DFT results

When Sn2Al3AuSc3 (P-62m, No. 189) is calculated with r2SCAN meta-GGA, the average QTAIM atomic volume of Sc is 12.5 Å³, the average QTAIM atomic volume of Au is 34.6 Å³, the average QTAIM atomic volume of Al is 12.3 Å³ and the average QTAIM atomic volume of Sn is 35.6 Å³.

When Zn4MgY (F-43m, No. 216) is calculated with r2SCAN meta-GGA, the average QTAIM atomic volume of Y is 16.7 Å³, the average QTAIM atomic volume of Mg is 7.0 Å³ and the average QTAIM atomic volume of Zn is 20.4 Å³.

When Ca3Pd5Al6 (Pmmn) is calculated with r2SCAN meta-GGA, the average QTAIM atomic volume of Ca is 13.2 Å³, the average QTAIM atomic volume of Pd is 30.0 Å³ and the average QTAIM atomic volume of Al is 11.3 Å³.

We ran r2SCAN meta-GGA on BaRuZnP (P4/nmm) and found that its average QTAIM atomic volume of Ba is 29.0 Å³, its average QTAIM atomic volume of Ru is 16.6 Å³, its average QTAIM atomic volume of Zn is 29.1 Å³ and its average QTAIM atomic volume of P is 21.0 Å³.

We ran r²SCAN+rVV10 on PaScPb2S6 (R3, No. 146) and found that its average QTAIM atomic volume of Pb is 25.5 Å³, its average QTAIM atomic volume of Sc is 10.2 Å³, its average QTAIM atomic volume of Pa is 18.6 Å³ and its average QTAIM atomic volume of S is 28.9 Å³.

We ran r²SCAN+rVV10 on RbGeBr2F (P21/m) and found that its average QTAIM atomic volume of Rb is 28.1 Å³, its average QTAIM atomic volume of Ge is 22.2 Å³, its average QTAIM atomic volume of Br is 40.3 Å³ and its average QTAIM atomic volume of F is 17.9 Å³.

When Y5ON4 (Immm) is calculated with r2SCAN meta-GGA, the average QTAIM atomic volume of Y is 13.2 Å³, the average QTAIM atomic volume of O is 14.3 Å³ and the average QTAIM atomic volume of N is 16.1 Å³.

When VScAc2O6 (P2_1/c, No. 14) is calculated with r²SCAN+U, the average QTAIM atomic volume of Sc is 7.9 Å³, the average QTAIM atomic volume of Ac is 20.4 Å³, the average QTAIM atomic volume of V is 7.7 Å³ and the average QTAIM atomic volume of O is 12.7 Å³.

We ran r2SCAN meta-GGA on SnPd6Ba2P (R-3m, No. 166) and found that its average QTAIM atomic volume of Ba is 27.0 Å³, its average QTAIM atomic volume of Pd is 21.7 Å³, its average QTAIM atomic volume of Sn is 22.1 Å³ and its average QTAIM atomic volume of P is 15.5 Å³.

We ran r²SCAN+rVV10 on C15H24CrN3 (R3, No. 146) and found that its average QTAIM atomic volume of N is 8.5 Å³, its average QTAIM atomic volume of H is 6.2 Å³, its average QTAIM atomic volume of Cr is 8.5 Å³ and its average QTAIM atomic volume of C is 11.5 Å³.

When In2Pd7Ca3 (R-3m, No. 166) is calculated with r2SCAN meta-GGA, the average QTAIM atomic volume of Ca is 14.4 Å³, the average QTAIM atomic volume of Pd is 22.1 Å³ and the average QTAIM atomic volume of In is 18.7 Å³.

We ran r2SCAN meta-GGA on Ga2La3Si3 (Cmcm, No. 63) and found that its average QTAIM atomic volume of La is 24.1 Å³, its average QTAIM atomic volume of Ga is 21.3 Å³ and its average QTAIM atomic volume of Si is 24.8 Å³.

We ran r2SCAN meta-GGA on InZn4Ca5 (P4/mmm, No. 123) and found that its average QTAIM atomic volume of Ca is 15.5 Å³, its average QTAIM atomic volume of Zn is 33.5 Å³ and its average QTAIM atomic volume of In is 40.3 Å³.

When MnCo2Li5O8 (P1, No. 1) is calculated with r²SCAN+U, the average QTAIM atomic volume of Li is 2.8 Å³, the average QTAIM atomic volume of Co is 6.9 Å³, the average QTAIM atomic volume of Mn is 6.5 Å³ and the average QTAIM atomic volume of O is 11.8 Å³.

We ran r2SCAN meta-GGA on PdNi4Hf (F-43m, No. 216) and found that its average QTAIM atomic volume of Hf is 12.4 Å³, its average QTAIM atomic volume of Ni is 11.6 Å³ and its average QTAIM atomic volume of Pd is 16.6 Å³.

We ran r²SCAN+rVV10 on PtSe2Cl2 (C2/m, No. 12) and found that its average QTAIM atomic volume of Pt is 16.6 Å³, its average QTAIM atomic volume of Se is 21.6 Å³ and its average QTAIM atomic volume of Cl is 26.9 Å³.

When PuCa2TlCl8 (P2/m, No. 10) is calculated with r²SCAN+U, the average QTAIM atomic volume of Tl is 31.1 Å³, the average QTAIM atomic volume of Ca is 13.9 Å³, the average QTAIM atomic volume of Pu is 20.8 Å³ and the average QTAIM atomic volume of Cl is 35.2 Å³.

When Ho2SrO4 (Pnma, No. 62) is calculated with r2SCAN meta-GGA, the average QTAIM atomic volume of Sr is 16.2 Å³, the average QTAIM atomic volume of Ho is 13.0 Å³ and the average QTAIM atomic volume of O is 14.6 Å³.

When AgAu4Zn2Si (R-3m) is calculated with r2SCAN meta-GGA, the average QTAIM atomic volume of Ag is 16.4 Å³, the average QTAIM atomic volume of Au is 20.6 Å³, the average QTAIM atomic volume of Zn is 12.3 Å³ and the average QTAIM atomic volume of Si is 11.6 Å³.

When Y4B3C4 (P-1, No. 2) is calculated with r2SCAN meta-GGA, the average QTAIM atomic volume of Y is 14.0 Å³, the average QTAIM atomic volume of B is 8.3 Å³ and the average QTAIM atomic volume of C is 18.1 Å³.

We ran r2SCAN meta-GGA on CaHfO3 (P4/mbm) and found that its average QTAIM atomic volume of Ca is 12.6 Å³, its average QTAIM atomic volume of Hf is 9.6 Å³ and its average QTAIM atomic volume of O is 14.2 Å³.

When Pt12CuZn3 (P4/mmm) is calculated with r2SCAN meta-GGA, the average QTAIM atomic volume of Pt is 16.4 Å³, the average QTAIM atomic volume of Cu is 9.9 Å³ and the average QTAIM atomic volume of Zn is 9.7 Å³.

We ran r²SCAN+U on Mg2MnP2O8 (P2_1/c, No. 14) and found that its average QTAIM atomic volume of Mg is 5.1 Å³, its average QTAIM atomic volume of Mn is 10.3 Å³, its average QTAIM atomic volume of P is 2.8 Å³ and its average QTAIM atomic volume of O is 16.9 Å³.

We ran r2SCAN meta-GGA on Ga3Cu2Hf2 (Cmcm, No. 63) and found that its average QTAIM atomic volume of Hf is 15.2 Å³, its average QTAIM atomic volume of Cu is 14.0 Å³ and its average QTAIM atomic volume of Ga is 17.7 Å³.